DFT results

Task: estimate the vdW-DF3-opt2 result for Tb2NCl2 in No. 164.
Answer: ΔHf -2.20 eV/atom

Q: What does r2SCAN+U give for NaFe2Mo3O12 in P-1?
A: The ΔHf is -1.91 eV/atom.